Computed values

V9S8 (P1) by r2SCAN => shortest V–S distance 2.37 Å
La2Pd3Zn2 (Cmcm) by r2SCAN => spectral extent of optical hyperbolicity 0.00 eV, average interband ε₂ between 800 and 2500 nm 43
Tl6OsF12 (P-1) by r2SCAN => average atomic basin volume of thallium from Bader analysis 28.5 Å^3, average atomic basin volume of osmium from Bader analysis 12.3 Å^3, average atomic basin volume of fluorine from Bader analysis 15.6 Å^3
LaPd6As4 (P-6m2) by r2SCAN => average atomic basin volume of lanthanum from Bader analysis 20.8 Å^3, average atomic basin volume of palladium from Bader analysis 16.9 Å^3, average atomic basin volume of arsenic from Bader analysis 17.1 Å^3
YCd2 (P6/mmm) by LDA => DOS within ~0.2 eV of EF 0.660 states/eV per atom, average band velocity magnitude at EF 5.572 10⁵ m/s
HfZrO4 (HZO) (Pc), Ta–vacancy complex (Ta_Hf–V_Hf), an ordered alloy by HSE06 (remark: the host may rearrange around Ta_Hf–v_Hf(0); the host may rearrange around v_Hf(-1); v_Hf can rearrange into a lower defect) => binding energy Eb (positive if bound) for Ta_Hf (q = +1) + V_Hf (q = -1) ⇌ (Ta_Hf–V_Hf) (q = 0) 0.41 eV
InS (indium monosulfide) (Pnnm), +3% shear strain between [010] and [001] by PBEsol => average electron effective mass 0.24 m_e; vs lab value: unstrained InS (orthorhombic, Pnnm): electron mass = 0.4 m_e
La6AgAl5 (Cmmm) by r2SCAN => E_f -0.35 eV per atom
Sc6Ge2P3Se (C2/m) by r2SCAN => average atomic basin volume of scandium from Bader analysis 11.0 Å^3, average atomic basin volume of germanium from Bader analysis 29.8 Å^3, average atomic basin volume of phosphorus from Bader analysis 27.6 Å^3, average atomic basin volume of selenium from Bader analysis 28.5 Å^3
LaScNi2 (R-3m) by r2SCAN => unscreened Drude plasma energy 3.93 eV, lowest of the three principal unscreened plasma energies 3.39 eV, energy of the lowest-lying plasmon 11.31 eV, localised surface plasmon Q factor (−ε1/ε2) for 633 nm light 0.34, percentage of solar radiation absorbed by an opaque slab 41 %, daylight transmittance of a 10 nm film 25 %
NaHg2GaCl4 (P1) by r2SCAN => r2SCAN band gap without spin-orbit coupling 2.73 eV
Ag5In2F12 (C2/m) by r2SCAN => 4d-projected electron count per Ag site in the occupied bands 9.8, Ag 4d-band center vs. VBM (occupied states) -1.46 eV, 5s-projected electron count per In site in the occupied bands 0.4, In 5s-band center vs. VBM (occupied states) -6.39 eV, 5p-projected electron count per In site in the occupied bands 0.5, In 5p-band center vs. VBM (occupied states) -4.83 eV